Computed values

At the PBEsol level, IrRu2 (space group Cmcm) (wavelength: 633, thickness: 10) shows a yellowness b* of 0.0, a chroma C* of 1, a share of sunlight that a flat surface absorbs of 23 %, a transmittance of daylight through a film 10 nm thick of 7 %, a width of the hyperbolic range of photon energy of 0.00 eV and a contrast of the reflectance between polarisations at 633 nm of 7 points.